Formula & Symmetry & System & Functional & Seebeck coefficient at 600 K and a carrier concentration of 1e+18 cm⁻³ [μV/K] & Seebeck coefficient at 600 K and a carrier concentration of 1e+19 cm⁻³ [μV/K] & Seebeck coefficient at 600 K and a carrier concentration of 1e+20 cm⁻³ [μV/K] \\
\hline
rhombohedral CdGaSbS & R3m & hole transport & HSE06+SOC & 443 & 254 & 106 \\